crystal  symmetry  functional  result
tetragonal LiTl₂AgTe₄  I-4  r2SCAN+rVV10  first-neighbor distance r(Li–Te) 2.73 Å; first-neighbor distance r(Ag–Te) 2.77 Å; first-neighbor distance r(Tl–Te) 2.87 Å
monoclinic K₂CeMnO₄  P2/m  r2SCAN+U  first-neighbor distance r(Ce–O) 2.19 Å; first-neighbor distance r(Mn–O) 2.24 Å; first-neighbor distance r(K–O) 2.70 Å
Cs4NpO5  I4  r2SCAN+U  first-neighbor distance r(Np–O) 2.00 Å; first-neighbor distance r(Cs–O) 2.95 Å
Pd2Pt9Sb  P4/mmm  DFT (r2SCAN)  first-neighbor distance r(Pd–Pt) 2.76 Å; Pt–Pt nearest-neighbor distance 2.77 Å; first-neighbor distance r(Pt–Sb) 2.82 Å
triclinic C₁₆H₁₇NO₃  P-1  r2SCAN+rVV10  first-neighbor distance r(H–N) 1.02 Å; first-neighbor distance r(C–H) 1.08 Å; first-neighbor distance r(C–O) 1.22 Å; C–C nearest-neighbor distance 1.36 Å
YNiAl  Pbcm  DFT (r2SCAN)  first-neighbor distance r(Ni–Al) 2.52 Å; first-neighbor distance r(Y–Ni) 2.84 Å
tetragonal Pd₁₂Zn₃In  P4/mmm  DFT (r2SCAN)  Pd–Pd nearest-neighbor distance 2.73 Å; first-neighbor distance r(Pd–Zn) 2.73 Å; first-neighbor distance r(Pd–In) 2.77 Å
tetragonal PrIr₄B₄  P4₂/n  DFT (r2SCAN)  B–B nearest-neighbor distance 1.87 Å; first-neighbor distance r(Ir–B) 2.10 Å; first-neighbor distance r(Pr–B) 2.92 Å
monoclinic Rb₂U₂ZrSe₆  C2/m  r2SCAN+rVV10  first-neighbor distance r(Zr–Se) 2.74 Å; first-neighbor distance r(U–Se) 2.91 Å; first-neighbor distance r(Rb–Se) 3.39 Å
tetragonal Ca₂ZnAl  P4/mmm  DFT (r2SCAN)  first-neighbor distance r(Ca–Al) 3.20 Å; first-neighbor distance r(Ca–Zn) 3.20 Å
monoclinic Rb₂N₂F  C2/m  DFT (r2SCAN)  N–N nearest-neighbor distance 1.17 Å; first-neighbor distance r(Rb–F) 2.83 Å
orthorhombic VWMo₆  Cmmm  DFT (r2SCAN)  Mo–Mo nearest-neighbor distance 2.69 Å; first-neighbor distance r(V–Mo) 2.70 Å; first-neighbor distance r(W–Mo) 2.71 Å